Simulation summary

compound & symmetry & case & functional & result \\
\hline
LaHTeSe & Pm, monoclinic & - & DFT (PBEsol) & a-axis lattice constant 6.018 Å; b-axis length 4.645 Å; c-axis lattice parameter 7.491 Å; crystal density 5.498 g cm⁻³; mean NN distance 2.285 Å; conventional unit cell angle β 92.02 deg \\
SrSnOSe & Pnma, orthorhombic & - & r2SCAN+rVV10 & electric field gradient V$_{zz}$ at O 6.28 ×10²¹ V/m²; η of the EFG at O 0.00; modulus of the oxygen nuclear quadrupole coupling e²Qq/h 3.88 MHz; highest O NQR frequency 1.17 MHz; electric field gradient V$_{zz}$ at Se -14.1 ×10²¹ V/m²; η of the EFG at Se 0.29 \\
FeCr$_{2}$Se$_{4}$ & C2/m, monoclinic & (1 1 0)-oriented surface, thickness t = 10.2 Å & DFT-LDA & theoretical band gap E$_{g}$ 0.00 eV \\
NiMnSc2O6 & P21/c & - & r2SCAN+U & C$_{44}$ 109 GPa; C$_{55}$ 73.8 GPa; C$_{66}$ 112 GPa; C$_{15}$ -6.7 GPa; C$_{25}$ -5.4 GPa; C$_{35}$ 9.4 GPa \\